DFT results

Calculations on orthorhombic Al4GeHfO10 (#38) with HSE06 yield a longest Al bond length in the first coordination shell of 2.197 Å. Calculations on monoclinic Al5Sb3As2 (#8) (+2.25% biaxial strain parallel to (001)) with HSE06 yield a longest Al bond length in the first coordination shell of 2.696 Å and a strain perpendicular to the (001) plane of -1.714 %.